First-principles data

Formula	Symmetry	Case	Method	Result
MgBe2Te3	Cmc21	temperature: 900, bands: hse06, carriers: electrons, doping: 19	AMSET without the carriers' screening of phonons (r²SCAN's bands fitted to HSE06's, with spin-orbit coupling)	μe (AMSET, 900 K) 18 cm2/V·s; electron mobility μe at 900 K along the second-highest-mobility axis (AMSET) 21 cm2/V·s; fraction of electron scattering due to polar phonons in the pure crystal at 900 K 85 %; polar optical phonon scattering rate of electrons in the pure crystal at 900 K 137.8 per ps; AMSET carrier mobility at an n-type doping level of 10¹⁹ cm⁻³ and T = 900 K 14 cm2/V·s; electrical conductivity at an electron concentration of 10¹⁹ cm⁻³ and 900 K (AMSET) 23 S/cm
Cs2Sn2O3	Pnma	-	AMSET without the carriers' screening of phonons (r²SCAN's bands fitted to HSE06's, with spin-orbit coupling)	μe (AMSET, 900 K) 1 cm2/V·s; peak n-type thermoelectric power factor S²σ at 900 K from AMSET 2.4 μW/(cm K²); Seebeck coefficient calculated with AMSET at 900 K and an electron concentration of 10¹⁹ cm⁻³ -570 μV K⁻¹; peak dimensionless figure of merit for electron carriers at 900 K with an assumed phonon thermal conductivity κph 0.21; electron mobility μe at 900 K along the second-highest-mobility axis (AMSET) 0.0 cm2/V·s; polar optical phonon scattering rate of electrons in the pure crystal at 900 K 1195.5 per ps